Compound  Space group  System  Theory  Result
tetragonal ScPO4(100)/cubic Si(111)  -  -  r²SCAN+rVV10  minimum atom–atom distance between film and substrate 1.83 angstrom
Ba4Nb2O9 (barium niobium oxide)  P6_3/m  Ba vacancy defect, site 4f at 1/3 2/3 0.14  HSE  (2+/0) charge transition level above the VBM 0.98 eV; (2+/0) charge transition level below the CBM 4.18 eV; (0/2-) charge transition level above the VBM 1.50 eV; (0/2-) charge transition level below the CBM 3.66 eV